r2SCAN with spin–orbit coupling run on SnBa₃TeS₄ (space group Cmcm), conduction-band electrons finished: S (300 K, doping 1e+18 cm⁻³) = -436 μV K⁻¹, S (300 K, doping 1e+19 cm⁻³) = -247 μV K⁻¹, S (300 K, doping 1e+20 cm⁻³) = -101 μV K⁻¹, S (300 K, doping 1e+21 cm⁻³) = -29 μV K⁻¹
r2SCAN meta-GGA run on SnHfCa₂N₄ (space group P2/m) finished: u_rms(Ca) along a at 298 K = 0.067 Å, b-axis RMS displacement of Ca at 298 K = 0.066 Å, u_rms of Ca along c at 298 K = 0.068 Å, u_rms(Hf) along a at 298 K = 0.063 Å, b-axis RMS displacement of Hf at 298 K = 0.063 Å, u_rms of Hf along c at 298 K = 0.061 Å
r2SCAN+D3(BJ) run on Cu₃Sr₂O₅ (space group Cmmm) finished: cell volume per atom = 13 Å³ per atom
r2SCAN meta-GGA run on Ni₂Ge₂P (space group P2₁/m) finished: volumetric mass density = 6.73 g/cc, energy relative to the most stable decomposition products = 75 meV atom⁻¹, cohesive energy per atom = 4.33 eV atom⁻¹, DOS at the Fermi level = 0.28 per eV per atom
HSE06 hybrid DFT run on Ir₃Si₅ (space group P2₁/c), B_Si center, Wyckoff position 4e at (0.26, 0.51, 0.71) finished: (0/-) charge transition level above the VBM = 0.01 eV, (0/-) charge transition level below the CBM = 1.49 eV
r2SCAN meta-GGA run on ScRuSi (space group P-62m), (11-20) surface, ending in Ru over 2 Sc and, on the other side, ending in 2 Ru over 3 Si finished: average surface energy = 2.34 J m-2, mean surface stress (fxx + fyy)/2 (tension positive) = 1.3 N/m
r2SCAN meta-GGA run on BiLi₂IO₅ (space group P2₁2₁2₁) finished: cell volume per atom = 14 Å³ per atom
r2SCAN meta-GGA run on skutterudite Sn₃Co₂Se₃, temperature: 300 finished: κph ∥ c (300 K, BTE, r2SCAN) = 6.09 W m-1 K-1
r2SCAN meta-GGA run on glassy Al₂O₃-GeO₂-SiO₂ (molar ratio 46:29.2:24.8) (remark: a learned potential made the glass) finished: static relative permittivity = 7.882
r2SCAN meta-GGA run on UCaSr₂O₆ (space group P2₁/c) finished: lattice thermal conductivity along the a axis at room temperature from the Boltzmann transport equation with r2SCAN = 3.15 W m-1 K-1, b-axis κl at room temperature obtained by solving the BTE with the r²SCAN functional = 2.73 W m-1 K-1, κph ∥ c (300 K, BTE, r2SCAN) = 2.91 W m-1 K-1, MFP below which phonons contribute 50% of κ_lat at room temperature (r²SCAN, BTE) = 38.6 nm, directionally averaged lattice thermal conductivity κl at room temperature for a monoisotopic composition (Peierls–Boltzmann equation, r2SCAN) = 2.96 W m-1 K-1, relative weight of four-phonon processes in the scattering of heat-conducting phonons at room temperature (r2SCAN Boltzmann transport) = 14.0 %
r2SCAN+rVV10 run on glassy Te₇₉Se₂₁ (remark: a learned potential made the glass) finished: harmonic specific heat at 500 K = 0.211 kJ/(kg K), harmonic specific heat at 600 K = 0.211 kJ/(kg K)
r2SCAN+rVV10 run on K3Pu2ZrTe6 (space group C2/m) finished: electron mass parallel to the b-axis = 2.5 m0, electron effective mass in a direction tilted 5 degrees from the a axis = 3.1 m0, me* at 5° from the ab-plane normal = 20 m0
r2SCAN meta-GGA run on Ag15InSn4 (space group P4/mmm) finished: calculated E_gap = 0.0 eV
r2SCAN+rVV10 run on HgTl₂S₄ (space group Pnma) finished: cell volume per atom = 25 Å³ per atom
r2SCAN meta-GGA run on Mo3Se3I (space group R-3) finished: B = 42.2 GPa
HSE06 hybrid DFT run on Au2Al3 (space group P-3m1) finished: lowest zone-center optical phonon frequency (negative if imaginary) = 32.99 cm^-1
r2SCAN meta-GGA run on SnAl₄Au₃Sr₂ (space group P4̄m2) finished: dip position in the reflection spectrum = 410 nm, reflectance at the dip = 49 %
r2SCAN meta-GGA run on La5Ni2Ge5 (space group C2/m) finished: number of 5d electrons per lanthanum atom in filled states = 2.1, La 5d-band center vs. EF (occupied states) = -2.12 eV, number of 4f electrons per lanthanum atom in filled states = 0.2, La 4f-band center vs. EF (occupied states) = -1.22 eV, number of 3d electrons per nickel atom in filled states = 8.9, Ni 3d-band center vs. EF (occupied states) = -1.73 eV
r2SCAN meta-GGA run on HgMg₂S₃ (space group Fdd2) finished: ε_STH − ε_VBM = 1.16 eV, self-trapped hole (STH) binding energy = 0.10 eV
vdW-DF3-opt2 run on Cd₄P₂I₃ (space group Pbca) finished: ΔEf = -0.3 eV atom⁻¹
r2SCAN+rVV10 run on Mn2HfTe4 (space group C2/m), at 600 K finished: phonon thermal conductivity along the a axis = 0.66 W m-1 K-1, κph ∥ b = 1.0 W m-1 K-1, c-axis lattice thermal conductivity = 0.60 W m-1 K-1
r2SCAN+rVV10 run on Fm-3m ZrB12(111) on P-3m1 SrMg2Sb2(0001) finished: shortest nearest-neighbor distance across the interface = 2.30 Å
r2SCANh run on C₂As₄O₄Se₃ (space group C2/c) finished: calculated minimum vertical band gap = 1.431 eV
PET-OMAD-S (machine-learned potential) run on ZnInPS (space group R3m) finished: lowest zone-center optical phonon frequency (negative if imaginary) = 57.55 cm^-1